Calculated properties

1T-SnS2 by derived from a calculation of effective masses (r2SCAN on HSE06+D3's structure, without spin-orbit coupling) → hole mass in the lightest direction within the layers in r2SCAN 4.14 mₑ, ratio of the heaviest to the lightest hole mass within the layers in r2SCAN 1.0